DFT results

Q: What does GGA-PBEsol give for CaTiSeO6 (P312)?
A: The G_Hill is 52.84 GPa, the isotropic Young's modulus in the Voigt–Reuss–Hill (VRH) scheme is 137.3 GPa, the elastic constant C11 is 254.3 GPa, the elastic constant C12 is 126.5 GPa and the elastic constant C13 is 58.10 GPa.

Q: What does r2SCAN with HSE06 band edges give for Nb5Si3 deposited on GaN (000-1) (remark: this method failed its lab check)?
A: The Schottky barrier Φn is 0.63 eV and the Schottky barrier Φp is 2.52 eV.

Task: estimate the r²SCAN result for BaIr2PdGa4 (R-3m).
Answer: absorption cross section per particle volume (C_abs/V) for a small sphere immersed in water, 400 to 700 nm 22 μm²/μm³ and absorption cross section per particle volume (C_abs/V) for a small sphere immersed in water, 700 to 1350 nm 5.2 μm²/μm³

Task: estimate the r²SCAN result for CaV2O6 (C222).
Answer: mean Bader atomic volume of calcium 12.6 Å^3, mean Bader atomic volume of vanadium 7.5 Å^3 and mean Bader atomic volume of oxygen 15.8 Å^3